compound; symmetry; method; remark; result
YCu2Si2 (yttrium copper silicide); I4/mmm, tetragonal; DFT (r2SCAN); -; cell volume V (Z = 2) 155.8 Å³
LiLaTi2O6 (lithium lanthanum titanium oxide); R3, rhombohedral; DFT (r2SCAN); -; "cell volume V (hexagonal axes) 342.0 Å³; number of atoms in the cell 30; volume per atom 11.40 Å³"
intermetallic NaLiAu4; F-43m, cubic; DFT (r2SCAN); -; "cell volume V 471.6 Å³; number of formula units Z 4"
PtNiSi4 (platinum nickel silicide); R-3m, rhombohedral; PET-OMat-S (machine-learned potential); -; "cell volume V (hexagonal axes) 269.0 Å³; number of formula units Z 3"
Ba2Ag2SeTeH2; P4mm, tetragonal; HISS+SOC; -; cell volume V (Z = 1) 188.7 Å³
Bi3SbSe6; R3m, rhombohedral; r2SCAN+rVV10; -; cell volume V (hexagonal axes, 30 atoms) 858.6 Å³
Cd5SSeTe3; R3m, rhombohedral; Stillinger-Weber (force field); -; "cell volume V (hexagonal axes) 921.7 Å³; number of formula units Z 3"
In4Sb3As; P-43m, cubic; MACE-MPA-0 (machine-learned potential); -; "cell volume V 276.1 Å³; number of formula units Z 1"
Li2Mg3As2Se; P4/mmm, tetragonal; PET-OMAD-S (machine-learned potential); -; cell volume V (Z = 1) 147.9 Å³
Pd6BBi2; Fm-3m, cubic; PET-OMAD-S (machine-learned potential); -; "cell volume V 583.1 Å³; number of formula units Z 4"
MnNi5P (manganese nickel phosphide); P4/mmm, tetragonal; HSE12; doubtful; "cell volume V 82.14 Å³; number of formula units Z 1; volume per atom 11.73 Å³"
Zr2SiGeO8; Pmmm, orthorhombic; DFT (r2SCAN); -; "cell volume V 130.9 Å³; number of atoms in the cell 12"
InGaAl2N3As; Pm, monoclinic; DFT (r2SCAN); -; "cell volume V 114.4 Å³; number of formula units Z 1"
InGaAl2P2SbAs; Cm, monoclinic; DFT (PBEsol); -; "cell volume V 386.1 Å³; number of formula units Z 2"
In5AlAs6 (indium aluminum arsenide); Pm, monoclinic; BEEF-vdW; -; cell volume V (12 atoms) 348.3 Å³
Mo2S3Se; Pm, monoclinic; rVV10; -; "cell volume V 115.2 Å³; number of formula units Z 1; volume per atom 19.20 Å³"
boron monoarsenide (BAs); P63/mmc, hexagonal; rev-vdW-DF2; -; cell volume V (Z = 2) 72.79 Å³
ScAl2B6 (scandium aluminum boride); Pbam, orthorhombic; DFT (r2SCAN); -; "cell volume V 324.7 Å³; number of formula units Z 4; volume per atom 9.020 Å³"
SrCu6F8; R-3; DFT (r2SCAN); -; "cell volume V (hexagonal axes) 558.3 Å³; number of atoms in the cell 45"
HfTiAu2; P4mm; DFT (r2SCAN); -; "cell volume V 72.27 Å³; number of formula units Z 1; volume per atom 18.07 Å³"
niobium monophosphide (NbP); I41md, tetragonal; DFT (r2SCAN); -; "cell volume V (8 atoms) 127.5 Å³; volume per atom 15.93 Å³"
clinopyroxene-type lithium metavanadate; -; PET-MAD-S 1.6 (machine-learned potential); -; cell volume V (Z = 8) 464.5 Å³
Sr2Cu3As4 (strontium copper arsenide); P-4m2, tetragonal; DFT (r2SCAN); -; "cell volume V 181.6 Å³; number of atoms in the cell 9; volume per atom 20.18 Å³"
CoCrO4; I-4; DFT (PBE); -; "cell volume V (12 atoms) 254.9 Å³; volume per atom 21.24 Å³"